DFT results

Task: estimate the r2SCAN+U result for rhombohedral radium ytterbium manganese oxide Ra₄YbMn₃O₁₂ in R3̄m, no. 166.
Answer: DOS at EF with SOC 0.20 per eV per atom

Task: estimate the r2SCAN result for the (011̄2) surface plane of rhombohedral intermetallic Zr₂Co₃Sn₂ in R3m, no. 160 (terminated by 2 Zr over 2 Co and, on the other side, terminated by Co over 2 Sn).
Answer: mean surface excess energy per unit area 1.85 J m⁻² and azimuthally averaged mean surface stress (tensile > 0) 1.7 N/m

Q: What does r2SCAN give for cubic intermetallic HfMnIrRh in F4̄3m, no. 216?
A: The lowest zone-center optical phonon frequency (negative if imaginary) is 153.6 cm-1.

Task: estimate the r2SCAN+rVV10 result for Fm-3m CoSi2(111) on R-3c NaNO3(0001) (remark: this method failed a lab check: work of separation).
Answer: work of separation (WoS) 1.01 J m⁻²

Task: estimate the HSE06 result for orthorhombic gallium aluminum arsenide GaAl₄As₅ in Cmc2₁, no. 36.
Answer: theoretical E_gap 2.1 eV

Task: estimate the DD-RSH-CAM result for zinc-site sodium in rhombohedral zinc indium gallium oxide ZnInGaO₄ in R3m, no. 160 (remark: further charges may be stable).
Answer: trap level Et − Ev (0/−1) 1.95 eV and trap depth Ec − Et (0/−1) 2.52 eV

Task: estimate the r2SCAN result for tetragonal Ag₂FeGeS₄ in I4̄2m, no. 121.
Answer: theoretical E_gap 0.9 eV

Q: What does r2SCAN+U give for monoclinic MnHPO₃ in P2₁/c, no. 14?
A: The pressure coefficient of the band gap dE_g/dP is -16.5 meV/GPa, the theoretical band-gap deformation potential dE_g/d ln V is 0.98 eV, the theoretical slope of the minimum direct gap vs. ln(V/V0) is 1.28 eV, the relative change in magnetic moment per unit volumetric strain, (dM/M)/(dV/V) is 0.04 and the B is 59.8 GPa.

Q: What does the study of a defect in HSE06 (with r2SCAN's lattice and size correction) give for cadmium-site osmium in rhombohedral CdGa₄P₄S in R3m, no. 160?
A: The depth of the defect donor level from the conduction band edge (HSE06 hybrid functional) is 1.47 eV, the acceptor transition level of the defect above the valence band maximum (HSE06) is 1.52 eV and the HSE06 trap depth of the deepest defect level, relative to the nearest band edge is 0.86 eV.

Q: What does r2SCAN shifted to the HSE06 gap + spin-orbit coupling give for orthorhombic thallium uranium sulfide Tl₂US₄ in Pbam, no. 55?
A: The index of refraction for a-polarized light (589 nm) is 3.22, the refractive index along the b axis at 589 nm is 3.50 and the refractive index n in the crystallographic c direction at λ = 589 nm is 3.12.

Q: What does r2SCAN+U give for tetragonal iron oxide Fe₃O₄ in I4₁/amd, no. 141?
A: The total magnetic moment per atom is 0.9 μB/atom.
In the lab, Fe3O4 (magnetite) shows a saturation moment per atom of 0.586 μB (extrapolated to 0 K).

Task: estimate the r2SCAN+rVV10 with HSE06 band edges result for C2/m Hf2Te(100) on Fddd Ag2SO4(001) (remark: this method failed a lab check: a barrier's change between two metals on one substrate).
Answer: electron injection barrier 0.72 eV and hole injection barrier 2.45 eV

Q: What does r2SCAN+rVV10 give for monoclinic C₁₀H₁₂O₄S in P2₁, no. 4?
A: The pressure coefficient of the band gap dE_g/dP is -122 meV/GPa, the theoretical band-gap deformation potential dE_g/d ln V is 1.42 eV, the theoretical slope of the minimum direct gap vs. ln(V/V0) is 1.26 eV and the B is 11.7 GPa.

Q: What does r2SCAN give for TiPSe in Immm (remark: metallic, and in good metals electrons carry most of the heat)?
A: The Pugh's ratio B/G is 1.35, the P-wave velocity VP is 6.69 km/s, the transverse sound velocity is 4.08 km/s, the vm is 4.51 km/s, the θD is 526 K and the minimum phonon thermal conductivity is 1.3 W/m-K.

Q: What does HSE06 give for orthorhombic AgAl(AsO₄)F in Pnna, no. 52?
A: The theoretical lowest direct bandgap is 4.00 eV.

Task: estimate the r2SCAN result for SrMnPdAs2 in I-4m2.
Answer: polycrystalline shear wave velocity 2.015 km/s and elastic Debye temperature θD 244.6 K